Simulation summary

| formula | symmetry | system | functional | remark | result | experiment |
|---|---|---|---|---|---|---|
| GdAuAl4Ge2 | No. 166 | - | r²SCAN | - | (ρλ)_max (worst transport axis) 110 ×10⁻¹⁶ Ω m²; transport spin polarization P_t 19 % | - |
| langasite-type SNGS | - | calculated at 600 K | r²SCAN | - | a-axis lattice thermal conductivity of a single 100 nm grain 1.1 W/mK; lattice thermal conductivity along the b axis within a single 100 nm grain 1.1 W/mK; c-axis κ_ph within one 100 nm crystallite 1.4 W/mK | - |
| zircon lutetium orthovanadate | - | Mo dopant on a vanadium site (Mo_V) | r2SCAN with HSE06 band edges | further charges may be stable | emission linewidth at 300 K for hole capture by the 0 charge state 0.70 eV | - |
| Hf2Ni2Au | P4/mbm | -2% biaxial strain in the (100) plane | PBEsol | - | cell volume per atom 15.2 Å³/atom | - |
| potassium metagallate | No. 194 | - | r²SCAN | without LO-TO splitting | top zone-centre optical mode 604 1/cm | - |
| HfZrTiNi3PdAs4 | Pm | electrons | r2SCAN + spin-orbit coupling | The undoped crystal's own electrons and holes change the coefficient by 10 μV/K or more up to 10²¹ per cm³ at 300 K, up to 10²¹ at 600 K and up to 10²¹ at 900 K, and the second set's often at heavier doping and lower temperature too. Those values hang on the overlap, and on giving electrons and holes the same relaxation time. r2SCAN can close a real gap. HSE06 gives these bands no gap | peak thermoelectric power factor per relaxation time at 300 K 11 ×10¹⁰ W/(m K² s); peak thermoelectric power factor per relaxation time at 600 K 12 ×10¹⁰ W/(m K² s); peak thermoelectric power factor per relaxation time at 900 K 7.4 ×10¹⁰ W/(m K² s) | - |
| Sr2Ni3AgAs4 | No. 115 | - | r²SCAN | - | partial DOS of Sr 4d states at E_F per eV and Sr atom 0.16; partial DOS of Ni 3d states at E_F per eV and Ni atom 0.56; partial DOS of Ag 4d states at E_F per eV and Ag atom 0.084; partial DOS of As 4s states at E_F per eV and As atom 0.027; partial DOS of As 4p states at E_F per eV and As atom 0.29 | - |
| Sr2Cd3ZnGa4 | No. 115 | - | PET-OMat-S (machine-learned potential) | - | elastic stiffness constant C11 70.70 GPa; elastic stiffness constant C12 18.26 GPa; elastic stiffness constant C13 33.00 GPa; elastic stiffness constant C33 77.93 GPa; elastic stiffness constant C44 -17.46 GPa | - |
| KBaTiNbO6 | No. 160 | - | r²SCAN | - | computed direct band gap 2.71 eV | - |
| Sn2SbTe4 | Cmmm | - | r2SCAN+rVV10 | - | DOS at the Fermi level 0.54 per eV per atom | - |
| rhombohedral potassium niobium oxide | - | - | r²SCAN | - | a 5.680 angstrom; unit-cell parameter c 6.984 angstrom; calculated density 4.595 g/cm^3; mean nearest-neighbor separation 2.067 angstrom; shortest O–neighbor distance in the first coordination shell 1.893 angstrom; maximum distance from O to its first-shell neighbors 2.141 angstrom | KNbO3 (orthorhombic, Amm2): density = 4.617 g/cm³ |
| Ba2YAg5S6 | No. 12 | - | r²SCAN | - | formation enthalpy -1.25 eV per atom | - |
| GeTeF6 | R-3 | at 5 GPa | r²SCAN | - | cell volume per atom 14.0 Å³/atom | - |
| KLiBe2Sb2 | No. 164 | - | PBEsol | - | cell volume per atom 21.4 Å³/atom | - |
| Ti2VO4 | No. 12 | - | r2SCANh | - | formation enthalpy -3.00 eV per atom | - |
| Zr2WTi3 | No. 166 | - | PET-OMat-S (machine-learned potential) | without LO-TO splitting | top zone-centre optical mode 276 1/cm | - |
| SiPF | No. 156 | - | r2SCAN+rVV10 | - | K/μ 1.42; longitudinal sound velocity v_L 5.24 km/s; shear sound velocity 3.16 km/s; mean sound velocity v_m 3.49 km/s; Debye temperature 389 K; minimum lattice thermal conductivity κ_min 0.90 W/mK | - |
| Al6(BO3)5F3 | No. 176 | calculated at 300 K | r²SCAN | - | cubic anharmonic force as a percentage of the harmonic force at classical thermal displacements 11; percent of heat-carrying phonon scattering due to four-phonon processes 2; tunnelling contribution as a percentage of thermal conductivity 8 | - |
| EuSeO3 | No. 62 | - | r²SCAN | - | hull distance 39 meV/atom; crystal binding energy relative to isolated atoms 4.64 eV per atom; calculated density 6.23 g/cm^3 | - |
| yttrium chromate(V) | No. 141 | (101) surface plane, O termination above CrO and 2 O | r²SCAN | - | mean of the two principal surface stresses (tension positive) 0.5 N/m | - |
| CaRh2Ga3 | Cmcm | - | r²SCAN | - | DOS at the Fermi level 0.42 per eV per atom | - |
| HfPd4Zn2Sn | No. 123 | - | r²SCAN | - | imaginary part of the interband dielectric function at 3 eV 14; imaginary part of the interband dielectric function at 5 eV 7.4 | - |
| ScIn3S6 | No. 146 | - | r²SCAN | - | hole Fröhlich coupling constant 1.57; hole-polaron binding energy E_b 60 meV; hole polaron effective mass 1.4 m_e; effective longitudinal optical phonon frequency 38 meV | - |
| Ba3Ca2O5 | No. 8 | - | r²SCAN | - | cell volume per atom 18.3 Å³/atom | - |
| L1₂-ordered Pt3Ag | - | - | r²SCAN | metallic, and in good metals electrons carry most of the heat | electronic thermal conductivity from the Wiedemann–Franz law at 300 K 82 W/mK; K/μ 3.47; longitudinal sound velocity v_L 4.09 km/s; shear sound velocity 1.87 km/s; mean sound velocity v_m 2.10 km/s; Debye temperature 251 K; minimum lattice thermal conductivity κ_min 0.70 W/mK | - |
| CuFeAlO4 | P21 | - | r2SCAN+U | - | Cu RMS displacement per axis at 0 K 0.039 angstrom; Fe RMS displacement per axis at 0 K 0.038 angstrom; Al RMS displacement per axis at 0 K 0.044 angstrom; O RMS displacement per axis at 0 K 0.054 angstrom | - |
| CuHgMn2O6 | No. 2 | - | HSEsol | the magnetic order is undecided | largest atomic magnetic moment 2.57 μB; μ_0M_s 0.00 T; min(E_non-FM) − E_FM 0.0 meV per magnetic atom | - |
| BaSrIn2P2 | No. 164 | - | LDA | - | polycrystalline shear modulus in the Voigt-Reuss-Hill approximation 25.28 GPa; isotropic Young's modulus in the Voigt–Reuss–Hill (VRH) scheme 65.03 GPa; elastic stiffness constant C11 90.47 GPa; elastic stiffness constant C12 31.55 GPa; elastic stiffness constant C13 38.54 GPa; elastic stiffness constant C33 62.57 GPa | - |
| MgZrSe2 | No. 194 | - | r²SCAN | - | electronic dielectric constant 14.1; ε_ion 3.54; RI 3.76; birefringence Δn 1.079; normal-incidence reflectivity from ε_∞ 0.336; electronic contribution to the polarizability 15.7 Å³ per formula unit | - |
| KLaS2(0001) (R-3m) covered by NiTe2(0001) (P-3m1) | - | - | r2SCAN+rVV10 | - | minimum interfacial distance 3.45 angstrom; interfacial dipole energy 1.93 eV | - |
| TlNpNbO6 | P-31c | - | r²SCAN | - | computed direct band gap 1.78 eV; computed band gap including spin-orbit coupling 1.44 eV | - |
| BaSbSe2F | No. 2 | - | r2SCAN+rVV10 | - | m_dh* 5.4 m_e; valence-band effective DOS at 300 K 3.2e+20 cm^-3; energy offset between the first and second valence bands 0.02 eV | - |